{"formula": "Ba2 Ce1 Np1 S6", "sg": "No. 14", "xc": "r²SCAN+rVV10", "electron density of states mass [m_e]": 26, "effective density of conduction states at 300 K [per cm³]": 3.4e+21, "distance to the next conduction band of its spin [eV]": 0.00, "distance to the conduction bottom of the other spin [eV]": 0.03, "hole mass [m_e]": 2.6, "hole density of states mass [m_e]": 1.7}
{"formula": "La2Ti2SiO9", "sg": "C2/m", "case": "Ca substituting for La (19-fold site), 1 in 4", "xc": "GW (G0W0@r²SCAN)", "theoretical gap between filled and empty levels [eV]": 2.319}
{"formula": "F6 Pd1 Rb2", "sg": "No. 225", "case": "Ba on the Rb site (Ba(Rb)), Δμ at the growth limit of lowest defect ΔH_f", "xc": "r²SCAN with HSE06 band edges", "remark": "further charges may be stable; Its formation energy is below zero at every Fermi level, so either the crystal takes up this defect in bulk, or a competing phase that would limit it isn't listed", "formation energy with Fermi level in mid gap [eV]": -0.54}
{"formula": "rock-salt CeN(110) slab", "xc": "DFT-LDA", "work function [eV]": 2.19}